Computed values

* Th$_{8}$PaNi$_{18}$Ir$_{27}$ in Amm2: r²SCAN unit cell volume (Z = 2) 1725 Å³
* K$_{4}$SnI$_{6}$ in Pbam: PBEsol unit cell volume (Z = 2) 884.3 Å³, volume per atom 40.19 Å³
* CaLaRu2Sn2 in P4mm: HSE06 unit cell volume 146.3 Å³, number of atoms in the cell 6
* InSb3Se4Te2 in R3m: PBE+D3(BJ) unit cell volume (hexagonal axes) 824.9 Å³, number of atoms in the cell 30